Q: What does r2SCAN give for LiAc$_2$InS$_5$ [Cmc2$_1$]?
A: The energy above hull is 7 meV/atom, the cohesive energy is 4.77 eV/atom, the density is 5.72 g/cm³ and the formation energy with spin-orbit coupling is -1.902 eV/atom.

Q: What does r²SCAN+U give for Ni2MnGeO6 [R3]?
A: The energy above hull is 79 meV/atom and the density is 6.01 g/cm³.

Task: estimate the r²SCAN+U result for attakolite (CaMnAl$_4$SiO$_3$(PO$_4$)$_3$(OH)$_5$).
Answer: energy above hull 0.0 meV/atom and density 3.27 g/cm³

Q: What does r2SCAN give for KNa$_3$Cu$_2$P$_2$ [Pm]?
A: The energy above hull is 27 meV/atom, the cohesive energy is 2.76 eV/atom and the density is 2.91 g/cm³.